{"formula": "CeFr2I4Br2", "sg": "I4/mmm, no. 139", "xc": "the RPA on the volume (on PBEsol's orbitals)", "volume by the RPA [Å³ per atom]": 44.50}